Calculated properties

Formula	Symmetry	Case	Functional	Remark	Result
Ti2N2F	C2/m	-	DFT-r2SCAN	-	total magnetic moment per atom 0.0 μB/atom
Mn5Al2Si3	P4/m	-	DFT-r2SCAN	-	maximum on-site magnetic moment 2.91 μ_B; saturation magnetisation μ_0M_s 0.00 T; unsigned degree of spin polarisation at E_F 0.00 %; energy of the lowest non-ferromagnetic order relative to the ferromagnetic state -41 meV per magnetic atom
HfTiMnRh	P4mm	-	DFT-r2SCAN	-	minimum Ti–Mn interatomic distance 2.59 Å; minimum Hf–Mn interatomic distance 2.70 Å; minimum Ti–Rh interatomic distance 2.71 Å
KLiGeF6	P312	-	r²SCAN+rVV10	-	volume 14 Å³/atom
stannite Cu2CdGeSe4	I-42m	Sn substituting for Cu, 1 in 8	DFT-r2SCAN	-	substitution energy E_sub 1.9 eV
Mg4Rh5Sn	P4/mmm	-	DFT-r2SCAN	-	400–700 nm absorption cross section per volume of a sphere in water in the small-particle limit 24 μm²/μm³; 700–1350 nm absorption cross section per volume of a sphere in water in the small-particle limit 6.5 μm²/μm³
Au2F5	C2/c	-	DFT-r2SCAN	-	total magnetic moment per atom 0.0 μB/atom
Ni3P2Se8	P-3m1	-	r²SCAN+rVV10	-	volume 24 Å³/atom
NH4GeBO4	Pna21	-	G0W0 with spin-orbit coupling	-	calculated band gap E_g 7.7 eV
SrYMnSe4	P21/m	-	r²SCAN+rVV10	-	B/G 2.94; longitudinal acoustic velocity 3.65 km/s; shear wave velocity 1.76 km/s; average sound velocity 1.98 km/s; Debye temperature 202 K; minimum phonon thermal conductivity 0.47 W/(m K)
TiNb2Sb	Ama2	-	DFT-PBEsol	without LO-TO splitting	highest optical phonon frequency at Γ 247 cm-1
Mg2YSi2	P4/mmm	-0.8% biaxial strain in the (001) plane	WC	-	DOS near E_F (about ±0.2 eV) 0.370 states/eV per atom; energy relative to the unstrained structure 1.433 meV per atom; average in-plane stress (tensile positive) -1.273 GPa
FeSbSe	P21/c	point defect Cl_{Se}, in the growth that favours it most	r²SCAN with HSE06 band edges	-	defect formation energy at the valence band maximum (q = +1) 0.68 eV; defect formation energy at the valence band maximum (q = 0) 1.26 eV; defect formation energy at the valence band maximum (q = -1) 2.54 eV
P4/nmm HfSiS(001) on P-31m PbSb2O6(10-12)	-	-	r²SCAN+rVV10	this method failed a lab check: work of separation	work of separation 0.64 J m⁻²
LaCu4Al6	P-6m2	-	DFT-r2SCAN	-	ρλ figure of merit along the worst transport axis 24.6 ×10⁻¹⁶ Ω m²
Ba4Pt2Au5	P2/m	-	DFT-r2SCAN	-	mean Bader charge on barium atoms 1.35 e; mean Bader charge on platinum atoms -0.91 e; mean Bader charge on gold atoms -0.72 e